Lu2Si2O7 (space group C2/m) / DFT-HSE06 / minimum distance from Lu to its nearest neighbors 2.206 Å / distance from Lu to its farthest first-shell neighbor 2.279 Å